{"compound": "BaGa4Pt2Rh", "space_group": "R-3m, #166", "system": "neutral vacancy on the Ga sublattice (13-fold site), 32-atom simulation cell", "method": "r2SCAN", "mean radial shift ⟨Δr⟩ of the defect's first neighbours (negative if inward) [Å]": -0.033, "maximum change in position of a host atom [Å]": 0.164}
{"compound": "AlGa6InN8", "space_group": "P-4m2, #115", "system": "neutral vacancy on the Ga sublattice (site 2 of 2), 32-atom simulation cell", "method": "r2SCAN", "mean radial shift ⟨Δr⟩ of the defect's first neighbours (negative if inward) [Å]": 0.208, "maximum change in position of a host atom [Å]": 0.288}
{"compound": "BiO3Sr", "space_group": "R3, #146", "system": "neutral vacancy on the Sr sublattice (site 2 of 2), 30-atom simulation cell", "method": "r2SCAN", "mean radial shift ⟨Δr⟩ of the defect's first neighbours (negative if inward) [Å]": 0.182, "maximum change in position of a host atom [Å]": 0.366}
{"compound": "Y6Ge2Se3S", "space_group": "P-1", "system": "neutral Y vacancy (next to 1 Ge, 2 S and 3 Se), 36-atom cell", "method": "r2SCAN", "mean radial shift ⟨Δr⟩ of the defect's first neighbours (negative if inward) [Å]": 0.060, "maximum change in position of a host atom [Å]": 0.136}
{"compound": "Al2As6BGa3", "space_group": "P3m1, #156", "system": "neutral B antisite on the Ga site (site 1 of 3), 48-atom simulation cell", "method": "r2SCAN", "mean radial shift ⟨Δr⟩ of the defect's first neighbours (negative if inward) [Å]": -0.245, "maximum change in position of a host atom [Å]": 0.296}